Calculated properties

We ran r2SCAN+rVV10 on Dy₃NiAl₃Si₂ (space group P-62m, no. 189) and found that its cell volume V (9 atoms) is 166.5 Å³.
We ran PBEsol on Hf₂ZrNi₄Ge₂Si₂ (space group Imm2, no. 44) and found that its cell volume V is 310.9 Å³ and its number of atoms in the cell is 22.
We ran PBEsol on Li₂PtPdZn₄ (space group R-3m, no. 166) and found that its unit cell volume (hexagonal axes, 24 atoms) is 318.1 Å³.
We ran PBE+U on SmFeB3O7 (space group Cmme) and found that its cell volume (48 atoms) is 445.4 Å³.
We ran PBEsol on ordered Cd₀.₅Zn₀.₅Te (space group P3m1, no. 156) and found that its unit-cell volume is 372.9 Å³, its number of atoms in the cell is 12 and its volume per atom is 31.08 Å³.
We ran SevenNet-l3i5+D3(BJ) (machine-learned potential) on Hf3ZrS8 (space group P2/m) and found that its unit-cell volume (12 atoms) is 261.1 Å³ and its volume per atom is 21.75 Å³.
We ran PBEsol on BaAgNiAl₅ (space group C2/m, no. 12) and found that its unit cell volume (Z = 4) is 610.6 Å³.
When Y₄PdAl (space group C2/c, no. 15) is calculated with r2SCAN, the unit-cell volume (Z = 4) is 658.8 Å³ and the volume per atom is 27.45 Å³.
When Sr₂SbNbO₆ (space group Pmm2, no. 25) is calculated with PBE, the volume of the conventional unit cell (Z = 1) is 168.8 Å³.
When Ti₃ON₃ (space group Pm-3m, no. 221) is calculated with r2SCAN+rVV10, the cell volume V is 70.35 Å³, the number of atoms in the cell is 7 and the volume per atom is 10.05 Å³.
We ran HSE06 on CaCo₂Ge₂ (space group Fmmm, no. 69) and found that its unit cell volume (Z = 4) is 317.0 Å³ and its volume per atom is 15.85 Å³.
We ran r2SCAN on NaAlS₂ (space group I-42d, no. 122) and found that its unit cell volume (Z = 4) is 360.3 Å³ and its volume per atom is 22.52 Å³.
We ran HSEsol on Ba₂Y₂ZrTiN₆ (space group C2, no. 5) and found that its conventional cell volume is 385.2 Å³, its number of formula units Z is 2 and its volume per atom is 16.05 Å³.
We ran PBEsol on InAl₄PAs₄ (space group R3m, no. 160) and found that its cell volume V (hexagonal axes) is 701.6 Å³, its number of formula units Z is 3 and its volume per atom is 23.39 Å³.
When LiMnSb (space group P4/nmm, no. 129) is calculated with r2SCAN, the volume of the conventional unit cell (6 atoms) is 135.2 Å³ and the volume per atom is 22.54 Å³.
When V₄CrMo (space group Cmmm, no. 65) is calculated with HISS, the volume of the unit cell (12 atoms) is 156.0 Å³ and the volume per atom is 13.00 Å³.